MoV2S6 in R-3; DFT (LDA); unit-cell volume (hexagonal axes, Z = 3): 429.3 Å³
LaCo5P3 in Cmcm; DFT-PBE; unit-cell volume: 474.8 Å³; number of formula units Z: 4
LiSbTe2 in P4mm, No. 99; PET-OMat-S+D3(BJ) (machine-learned potential); unit-cell volume: 110.4 Å³; number of formula units Z: 1; volume per atom: 27.60 Å³
La2Cu2Zn15 in R-3m, No. 166; DFT-r2SCAN; unit-cell volume (hexagonal axes, Z = 3): 913.7 Å³; volume per atom: 16.03 Å³